{"compound": "2D heterostructure W0.75Mo0.25Te2/SnS", "method": "r²SCAN+rVV10 with HSE06 band edges", "conduction band step from SnS to W0.75Mo0.25Te2 [eV]": -0.648}
{"compound": "Sb2Te2Se on BiI3", "method": "r²SCAN+rVV10 with HSE06 band edges", "conduction band step from BiI3 to Sb2Te2Se [eV]": 0.193}
{"compound": "Sb2Te3 on WS2", "method": "r²SCAN+rVV10 with HSE06 band edges", "conduction band step from WS2 to Sb2Te3 [eV]": -0.672}
{"compound": "2D heterostructure HfSSe/W0.25Mo0.75S2", "method": "r²SCAN+rVV10 with HSE06 band edges", "conduction band step from W0.25Mo0.75S2 to HfSSe [eV]": -0.690}
{"compound": "WTeSe on Mo0.75W0.25Se2", "method": "r²SCAN+rVV10 with HSE06 band edges", "conduction band step from Mo0.75W0.25Se2 to WTeSe [eV]": -0.148}
{"compound": "2D heterostructure ScOBr/WSe2", "method": "r²SCAN+rVV10 with HSE06 band edges", "conduction band step from WSe2 to ScOBr [eV]": 0.214}
{"compound": "2D heterostructure MoS2/GaSe", "method": "r²SCAN+rVV10 with HSE06 band edges", "conduction band step from GaSe to MoS2 [eV]": -0.788}
{"compound": "2D heterostructure CH/SnSe2", "method": "r²SCAN+rVV10 with HSE06 band edges", "remark": "unreliable, as it has next to no gap", "conduction band step from SnSe2 to CH [eV]": 3.49}